{"compound": "GeTe", "space_group": "Pnma, #62", "measured": "GeTe (R3m): thermal conductivity 7 W/(m K) (300 K)", "method": "Boltzmann equation in r2SCAN+D4", "off-diagonal share of the lattice thermal conductivity at 300 K from r2SCAN Boltzmann transport [%]": 2.00, "isotropic average of the lattice thermal conductivity tensor at 300 K (Boltzmann transport, r2SCAN meta-GGA) [W m-1 K-1]": 3.02, "mean relative spectral width of the phonon modes at 300 K from Boltzmann transport theory at the r²SCAN level [%]": 1.10, "smallest eigenvalue of the κ_L tensor at 300 K (r2SCAN-BTE) [W m-1 K-1]": 0.87, "ratio of κ_L in the most conductive direction to that in the least conductive at 300 K (Boltzmann transport, r²SCAN)": 6.83}